With PBE0, we obtain for orthorhombic Th₃O₄F₄ (Cmmm, #65) a calculated smallest direct gap of 6.36 eV and a density ρ of 6.71 g cm⁻³. Calculations on tetragonal BaZnAsF (P4/nmm, #129) with HSE06 yield a calculated smallest direct gap of 1.01 eV. Calculations on AgNbMoO6 (Cm) with HSE06 yield a calculated smallest direct gap of 2.41 eV. Calculations on cubic NbVF₆ (Fm3̄m, #225) with HSE06 yield a calculated smallest direct gap of 1.85 eV. With r2SCANh, we obtain for rhombohedral Tl₂CdAs₂Te₅ (R3m, #160) a calculated smallest direct gap of 0.89 eV and a density ρ of 7.12 g cm⁻³. Calculations on triclinic Pd₂I₂BrCl (P1, #1) with HSE06 yield a calculated smallest direct gap of 1.75 eV. With HSE06, we obtain for monoclinic WB₂O₆ (C2, #5) a calculated smallest direct gap of 4.13 eV and a calculated fundamental gap including spin–orbit effects of 3.94 eV. Calculations on orthorhombic MnPd₂O₃ (Ama2, #40) with r2SCAN yield a calculated smallest direct gap of 0.35 eV.